{"formula": "BiS₃Sb", "sg": "Pnma, orthorhombic", "xc": "r²SCAN+rVV10", "ω_max [cm⁻¹]": 333, "highest zone-center longitudinal optical phonon frequency [cm⁻¹]": 333, "mean phonon frequency [cm⁻¹]": 162, "Debye temperature from the mean phonon frequency [K]": 311, "largest phonon band gap [cm⁻¹]": 12, "zero-point energy [meV/atom]": 30.2}
{"formula": "TiV3N4", "sg": "Pm-3m", "xc": "SCAN", "calculated bandgap energy [eV]": 0.00}
{"formula": "NbO₄Y", "sg": "P2/c, monoclinic", "xc": "DFT (r2SCAN)", "wavenumber of the lowest-lying optical phonon at the Brillouin zone centre (negative if imaginary) [cm⁻¹]": 138.7, "relative permittivity εr (electronic contribution, averaged over directions)": 4.548, "polarization-averaged long-wavelength refractive index": 2.133}
{"formula": "Bi₂F₁₁Mn", "sg": "C2/c, monoclinic", "xc": "r²SCAN+U", "enthalpy of formation [eV/atom]": -2.38}
{"formula": "SnTe₈Ti₄", "sg": "F4̄3m, cubic", "xc": "r²SCAN+rVV10", "magnitude of ms(Ti) with SOC [Bohr magnetons]": 0.80}
{"formula": "BiFe₂InO₆", "sg": "R3, rhombohedral", "case": "at 300 kelvin", "xc": "r²SCAN+U", "a-axis lattice thermal conductivity of a single 100 nm grain [W m⁻¹ K⁻¹]": 2.9, "lattice thermal conductivity along the b axis within a single 100 nm grain [W m⁻¹ K⁻¹]": 2.9, "κL along c in a single 100 nm grain [W m⁻¹ K⁻¹]": 2.4}
{"formula": "K3TlBi2S6", "sg": "C2/m", "xc": "r²SCAN+rVV10", "me*[010] [mₑ]": 0.67, "me* at 5° from a [mₑ]": 0.72, "electron mass 5° off the ab-plane normal [mₑ]": 2.9}
{"formula": "LiO₆PtSr₃", "sg": "R3̄c, rhombohedral", "xc": "DFT (r2SCAN)", "DOS at EF with SOC [per eV per atom]": 0.42}
{"formula": "BiCsLi₆O₆", "sg": "R3̄m, rhombohedral", "xc": "DFT (r2SCAN)", "Vzz(O) [×10²¹ V/m²]": 9.31, "electric field gradient asymmetry η at the oxygen nucleus": 0.05, "O quadrupolar coupling constant CQ (absolute value) [MHz]": 5.76, "highest O NQR frequency [MHz]": 1.73}
{"formula": "ScTiZr₁₄", "sg": "Amm2, orthorhombic", "xc": "DFT (r2SCAN)", "minimum zirconium–titanium bond distance d_min [angstrom]": 2.98, "nearest-neighbour Zr–Zr distance [angstrom]": 3.05, "minimum scandium–zirconium bond distance d_min [angstrom]": 3.11}
{"formula": "AgInSe₃Zn", "sg": "Cm, monoclinic", "xc": "r²SCAN+rVV10 and r²SCAN", "elastic modulus c46 [GPa]": -5.5}
{"formula": "Ag₅Pt₃", "sg": "R3̄m, rhombohedral", "xc": "DFT (r2SCAN)", "shear modulus [GPa]": 47, "elastic modulus (E) [GPa]": 128}